First-principles data

Ca3Co4Ge4 [I-43m], (110) surface by r2SCAN -> electron work function 2.8 eV
Sn$_{2}$TiS$_{6}$, niobium dopant on a titanium site ($\mathrm{Nb_{Ti}}$) in a sheet, 1 in 4 by r2SCAN -> electron work function 6.2 eV
BeNi$_{2}$Si (110) [No. 225], no spin by r2SCAN -> electron work function 5.0 eV
NbTi$_{7}$N$_{8}$ (110) [No. 225], terminated by Ti$_{3}$NbN$_{4}$ over Ti$_{4}$N$_{4}$ by r2SCAN -> electron work function 3.1 eV
Mn$_{3}$Si (211) [No. 223] by r2SCAN -> electron work function 4.0 eV
NbTi$_{3}$C$_{2}$ (0001) [No. 166] by r2SCAN -> electron work function 4.6 eV
Al$_{2}$BaGe$_{2}$ (10-11) [No. 164] by r2SCAN -> electron work function 3.2 eV
Mo$_{7}$Nb (001) [No. 123], terminated by 2 Mo over 2 Mo and 2 Mo by r2SCAN -> electron work function 3.8 eV
PdYAs$_{2}$ (100) [No. 129], 12.0 Å film by r2SCAN -> electron work function 4.1 eV
alluaudite-type Na$_{2}$MnFe$_{2}$P$_{3}$O$_{12}$ (110) by r2SCAN+U -> electron work function 4.8 eV
Zr4Si7 [P-4m2], (113) surface by r2SCAN -> electron work function 4.2 eV
B19 TiPt [Pmma], (001) surface, ending in Pt over Ti by r2SCAN -> electron work function 4.6 eV